Simulation summary

DFT (r2SCAN) gives Zr3Fe2Si4 (C2/m) a computed Eg of 0.00 eV.